Computed values

- wurtzite ZnTe: vdW-DF3-opt1 cell volume 112.7 Å³, number of formula units Z 2, volume per atom 28.18 Å³
- Ta2WSnSe8 [No. 156]: vdW-DF3-opt2 unit-cell volume 269.9 Å³, number of atoms in the cell 12
- Cd(OH)2 [P31m]: r²SCAN+D3 volume of the conventional unit cell 149.2 Å³, number of atoms in the cell 15
- AlInGaB3N3P3 [P3]: PBE cell volume V 150.4 Å³, number of atoms in the cell 12, volume per atom 12.54 Å³
- Sr3Fe2O6 [Cc]: r²SCAN+U cell volume 646.4 Å³, number of atoms in the cell 44
- BAl4As5 [No. 82]: PBEsol unit cell volume 413.8 Å³, number of formula units Z 2
- Ca5Mn4CO13 [Pm]: PBE+U cell volume V 282.7 Å³, number of formula units Z 1
- Cs2NaRuC6N6 [No. 225]: r2SCAN cell volume (Z = 4) 1386 Å³
- Ba2In2Se5 [Pbca]: r²SCAN+rVV10 cell volume 2213 Å³, number of formula units Z 8
- SrAuIn3 [Fmm2]: PBEsol unit cell volume 514.6 Å³, number of atoms in the cell 20, volume per atom 25.73 Å³
- MgZn2Se3 [No. 36]: r²SCAN+rVV10 unit-cell volume 567.1 Å³, number of atoms in the cell 24, volume per atom 23.63 Å³
- Ba2Ag2Zn3 [No. 12]: r2SCAN conventional cell volume 382.3 Å³, number of atoms in the cell 14